Computed values

[DFT-r2SCAN] KBr2 in No. 12, (010) slab, 7.4 Å film: surface electron affinity (EA) = 3.8 eV
[DFT-HSE06] In2TiO5 in Pnma, (100) surface, ending in O over In, O, O and InTi, from the bulk band edges: surface electron affinity (EA) = 4.3 eV
[DFT-HSE06] SnV4S8 in F-43m, (110) surface, ending in S (out of VS) over half a plane of S, V (out of VS), SnV2S4, VS, 2 S, VS and SnV2S4, from the bulk band edges: surface electron affinity (EA) = 4.8 eV
[DFT-PBEsol] La3NOS2 in No. 12, (110) slab, 7.8 Å film: surface electron affinity (EA) = 1.8 eV
[HISS] K2HOBr in No. 11, (010) slab, 8.4 Å film: surface electron affinity (EA) = 1.2 eV
[DFT-HSE06] Li2AlO(BO3) in P21/c, (001) surface, ending in O over B, from the bulk band edges: surface electron affinity (EA) = 0.7 eV
[DFT-HSE06] Nb2Se9 in No. 2, (1-10) slab, Se-terminated, with Se and Se beneath, from the bulk band edges: surface electron affinity (EA) = 3.8 eV
[DFT-r2SCAN] Sr2YTaO6 in P21/c, (010) surface, ending in O over O and SrO, from the bulk band edges: surface electron affinity (EA) = 2.0 eV
[DFT-HSE06] Y4Al2O9 in P21/c, (001) surface, ending in half a plane of O over O, Y, Y, O, O, Al, AlO3, Y, Y, O, O, O, O, Y, Y, AlO3, Al, O, O, Y, Y, O and 2 O, from the bulk band edges: surface electron affinity (EA) = 0.9 eV
[DFT-HSE06] SrNiRuO6 in No. 5, (11-1) slab, terminated by 0.5 O (out of 2 O), with 2 O and Ni beneath, from the bulk band edges: surface electron affinity (EA) = 5.5 eV
[DFT-r2SCAN] ZnIn2SnO6 in No. 146, (11-20) slab, O-terminated, with O, O and ZnIn2Sn beneath, from the bulk band edges: surface electron affinity (EA) = 5.8 eV
[DFT-PBEsol] MgCdS2 in Pmmn, (010) surface, 7.9 Å film: surface electron affinity (EA) = 4.2 eV
[DFT-HSE06] Na2NbO2(AsO4) in C2/c, (110) surface, ending in 2 O over Na, from the bulk band edges: surface electron affinity (EA) = 3.3 eV
[DFT-r2SCAN] ZnSnAsP in No. 24, (011) slab, terminated by a half-occupied layer of As, with Zn beneath, from the bulk band edges: surface electron affinity (EA) = 3.9 eV
[DFT-HSE06] Ba3Al2P4 in Pnma, (001) surface, ending in P over 2 Al, from the bulk band edges: surface electron affinity (EA) = 3.2 eV
[DFT-r2SCAN] BeZnS2 in No. 26, (010) slab, 6.3 Å film: surface electron affinity (EA) = 2.6 eV